Simulation summary

ordered Zr₀.₅Ti₀.₅N in Cm by mBEEF (remark: doubtful: it includes the strain energy of another functional's geometry) → ΔE relative to the C2 configuration -7.045 meV per atom